DFT results

| formula | symmetry | case | method | result | measured |
|---|---|---|---|---|---|
| hexagonal Ba₂Be₃O₄Te | P6₃/mmc | - | PBE | density 4.04 g/cm³; energy above competing phases 77 meV/atom; cohesive energy 5.44 eV/atom | - |
| triclinic ordered NaAu₄In₀.₅Al₃.₅ | P1 | - | r2SCAN | density 8.43 g/cm³; energy above competing phases 27 meV/atom; cohesive energy 3.60 eV/atom; states at Fermi level 0.20 per eV per atom | - |
| cubic Li₂ZnSi | F-43m | - | PBE | density 3.23 g/cm³; cohesive energy 2.49 eV/atom | - |
| ScNi | Pm-3m | - | r2SCAN | density 5.53 g/cm³; energy above competing phases -48 meV/atom; cohesive energy 4.81 eV/atom; states at Fermi level 0.65 per eV per atom | - |
| trigonal PbMgGe₂Cl₁₄ | P-31c | - | vdW-DF-cx | density 2.62 g/cm³; energy above competing phases 33 meV/atom | - |
| orthorhombic BaZnO₂ (barium zinc oxide) | Pnma | nonmagnetic calculation | r2SCAN | density 6.15 g/cm³; cohesive energy 4.50 eV/atom | - |
| ScAsO4 | P21/c | - | PBE | density 4.73 g/cm³; energy above competing phases 104 meV/atom; cohesive energy 5.38 eV/atom | - |
| K2CoO3 | Cmcm | - | r²SCAN+U | density 3.43 g/cm³; energy above competing phases 33 meV/atom | - |
| tetragonal Li₄SnTeI₄ | P4/nmm | nonmagnetic calculation | r²SCAN+rVV10 | density 4.57 g/cm³; cohesive energy 2.95 eV/atom | - |
| tetragonal Li₄AgCl₅ | I4/mmm | - | r²SCAN+rVV10 | density 2.91 g/cm³; energy above competing phases 25 meV/atom; cohesive energy 3.43 eV/atom | - |
| RbMgBr3 | P4/mbm | - | r2SCAN | density 3.85 g/cm³; energy above competing phases 24 meV/atom; cohesive energy 3.11 eV/atom | - |
| Y2MgBe4S | R-3m | - | r2SCAN | density 3.50 g/cm³; energy above competing phases 136 meV/atom; cohesive energy 4.08 eV/atom; states at Fermi level 0.39 per eV per atom | - |
| tetragonal TiBeSi₂ | P4/nmm | - | r2SCAN | density 3.71 g/cm³; cohesive energy 4.87 eV/atom; states at Fermi level 0.17 per eV per atom | - |
| monoclinic Zn₃AsI₃ | Pm | - | r2SCAN | density 4.95 g/cm³; energy above competing phases -11 meV/atom; cohesive energy 2.13 eV/atom | - |
| LiSi2N3 | Cmc21 | - | r2SCAN | density 3.00 g/cm³; energy above competing phases -108 meV/atom; cohesive energy 5.54 eV/atom | - |
| hexagonal RbHg₂ | P6/mmm | - | r2SCAN | density 7.51 g/cm³; energy above competing phases 20 meV/atom; cohesive energy 0.83 eV/atom; states at Fermi level 0.59 per eV per atom | RbHg2 (KHg2 type, Imma): density = 8.06 g/cm³ |
| FeVN2 | P63/mmc | - | r2SCAN | density 6.30 g/cm³; cohesive energy 5.33 eV/atom | - |
| orthorhombic CsPd₆S₃ | Cmmm | - | r2SCAN | density 6.61 g/cm³; energy above competing phases 81 meV/atom; cohesive energy 3.85 eV/atom; states at Fermi level 0.78 per eV per atom | - |
| rhombohedral Ca₃Ga₄As | R-3m | - | r2SCAN | density 4.34 g/cm³; energy above competing phases 46 meV/atom; cohesive energy 3.31 eV/atom; states at Fermi level 0.49 per eV per atom | - |
| orthorhombic LiCuSi | Fmmm | - | r2SCAN | density 4.10 g/cm³; cohesive energy 3.57 eV/atom; states at Fermi level 0.209 per eV per atom | - |
| tetragonal VMoO₅ (vanadyl molybdate) | P4/n | - | r²SCAN+U | density 4.01 g/cm³; energy above competing phases -8 meV/atom | - |
| orthorhombic FeSO₄ (ferrous sulphate) | Cmcm | - | PBEsol | density 3.79 g/cm³; states at Fermi level 0.56 per eV per atom | density = 3.65 g/cm³ (α, CrVO4 type, powder, X-ray density) |
| orthorhombic NbFeGe | Pnma | - | r2SCAN | density 8.31 g/cm³; cohesive energy 5.35 eV/atom; states at Fermi level 0.47 per eV per atom | - |
| monoclinic LiCu₃S₂ | C2/m | - | r²SCAN+rVV10 | density 4.73 g/cm³; energy above competing phases 43 meV/atom; cohesive energy 3.86 eV/atom | - |